Calculated properties

When Hf on the Ba site in BaHfN2 [P4/nmm] is calculated with r²SCAN with HSE06 band edges (remark: further charges may be stable), the transition level ε(2+/+) measured from the VBM is 2.00 eV.
When an Al vacancy defect adjacent to a S substitutional on N in AlN (aluminum nitride) is calculated with PBE0 (remark: S_N–v_Al can rearrange into a lower defect), the transition level ε(+/0) measured from the VBM is 1.96 eV, the transition level ε(0/-) measured from the VBM is 2.40 eV and the transition level ε(-/2-) measured from the VBM is 2.87 eV.